DFT results

RbMgPdF6 in Imma by DFT-r2SCAN -> calculated Eg (direct) 1.16 eV
BiVSiO₆ in P1, triclinic by r2SCAN+rVV10 -> calculated Eg (direct) 2.44 eV
RuC in F-43m by DFT-HSE06 -> calculated Eg (direct) 1.78 eV, crystallographic density Dx 8.23 g/cm^3, energy relative to the most stable decomposition products 373 meV/atom
NH4NiMoSe4 in P1 by DFT-HSE06 -> calculated Eg (direct) 1.44 eV